Within GGA-PBEsol, a neutral phosphorus-site vacancy (site 4 of 4) in CoFe3P4 (Pm, #6) (pure-element reservoirs, 32-atom supercell) is found to have an energy of formation of 3.56 eV.
Within r2SCAN+rVV10, NiPt2Rb2S4 (Fmmm, #69) is found to have a volume of 23.7 Å^3/atom.
Within r2SCAN meta-GGA, HfZr3O8 (P1) is found to have a volume of 11.7 Å^3/atom.
Cu2V2O7 (P-1) was studied in r2SCAN meta-GGA, where its average net Bader charge per Cu atom equals 1.30 e, its average net Bader charge per V atom equals 2.28 e and its average net Bader charge per O atom equals -1.02 e.